| Crystal | Space group | Method | Result |
|---|---|---|---|
| CsMnSe₂ | C2/c, monoclinic | r2SCAN+rVV10 | E_above_hull 63 meV atom⁻¹; cohesive energy 3.49 eV per atom; theoretical density 4.46 g/cm^3 |
| Ba6Re2ON6 | R-3 | r2SCAN | E_above_hull 2 meV atom⁻¹; cohesive energy 5.07 eV per atom; theoretical density 6.48 g/cm^3; E_form (SOC) -1.140 eV per atom |
| CsRbB2Cl8 | P-3 | r2SCAN+rVV10 | E_above_hull 19 meV atom⁻¹; cohesive energy 3.68 eV per atom; theoretical density 2.64 g/cm^3 |
| H₆O₆Rb₂Sn | R3̄, rhombohedral | r2SCAN | E_above_hull 0.0 meV atom⁻¹; cohesive energy 3.82 eV per atom; theoretical density 3.81 g/cm^3; E_form (SOC) -1.436 eV per atom |